Sc3SnO (space group Pm-3m); WC; cell volume 85.65 Å³; number of atoms in the cell 5; volume per atom 17.13 Å³
W2Si (space group P42/mnm, No. 136); DFT (r2SCAN); volume of the unit cell 434.4 Å³; number of formula units Z 10
Cu4Sn2Se3STe2 (space group P1, No. 1); MACE-MPA-0+D3(BJ) (machine-learned potential); cell volume V 286.5 Å³; number of atoms in the cell 12
Ca2PN3 (space group Cmc21, No. 36); DFT (PBEsol); cell volume V 327.4 Å³; number of formula units Z 4